| crystal | symmetry | method | result |
|---|---|---|---|
| CsCuCl2 | Cmcm | PET-MAD-S 1.6 (machine-learned potential) | unit-cell volume 430.7 Å³; number of atoms in the cell 16; volume per atom 26.92 Å³ |
| Hf3Sn2N2 | P-3m1, No. 164 | DFT-r2SCAN | cell volume V 115.9 Å³; number of atoms in the cell 7; volume per atom 16.56 Å³ |